DFT results

formula	symmetry	theory	remark	result
HfMn$_{5}$O$_{6}$	P$\bar{6}$	DFT (r2SCAN)	not the ground state	unit cell volume 141.8 Å³; number of formula units Z 1
Au$_{4}$In$_{5}$Sn$_{3}$	I$\bar{4}$2m	hybrid DFT (HSE06)	-	unit-cell volume 584.0 Å³; number of formula units Z 2; volume per atom 24.33 Å³
CoMn	P-3m1	MEAM (force field)	-	unit cell volume (4 atoms) 46.46 Å³
BaRh2Ge2	I4/mmm	DFT (PBEsol)	-	unit cell volume 204.4 Å³; number of formula units Z 2
Pd2PtTl	I4/mmm	DFT (r2SCAN)	-	unit-cell volume (8 atoms) 133.0 Å³
θ-TaN	-	DFT-LDA	-	unit cell volume 20.81 Å³; number of formula units Z 1
Nb2V3Tl	Amm2	HISS+SOC	-	conventional cell volume (Z = 2) 193.6 Å³; volume per atom 16.13 Å³
AuSn$_{2}$Bi	P2$_{1}$/m	DFT (r2SCAN)	doubtful: it relaxed to a cell whose proportions differ from the given one's by over 8%	unit cell volume (8 atoms) 207.1 Å³; volume per atom 25.89 Å³
Sr$_{3}$SnI$_{2}$	C2/m	r2SCAN+rVV10	-	unit cell volume 966.7 Å³; number of formula units Z 4
Pd$_{2}$Sb	Cmc2$_{1}$	DFT (r2SCAN)	-	volume of the unit cell 422.2 Å³; number of formula units Z 8; volume per atom 17.59 Å³
Re$_{2}$Al	I4/mmm	DFT (PBEsol)	-	unit cell volume 84.52 Å³; number of formula units Z 2
CrVCN	P4/mmm	DFT (PBEsol)	-	cell volume V 33.57 Å³; number of formula units Z 1
NaK$_{2}$P	Fm$\bar{3}$m	BEEF-vdW	-	unit cell volume 503.3 Å³; number of formula units Z 4
La$_{4}$PtSeS$_{2}$	P2/m	DFT (r2SCAN)	-	cell volume (8 atoms) 216.7 Å³
alpha-NiS	P63/mmc	DFT-LDA	-	unit cell volume 49.56 Å³; number of atoms in the cell 4
CoSb2O6	P42/mnm	DFT (r2SCAN)	-	unit cell volume (18 atoms) 202.7 Å³; volume per atom 11.26 Å³